Calculated properties

Compound & Space group & Case & Theory & Binding energy relative to the Fermi level [eV] & Core-level shift (CLS) [eV] & Initial-state contribution to the core-level shift [eV] & Final-state contribution to the CLS [eV] \\
\hline
hcp Co & P63/mmc & Co 2p core level, reference: CoTe2, in space group 164 & r²SCAN & 778.37 & 0.31 & 0.81 & -0.51 \\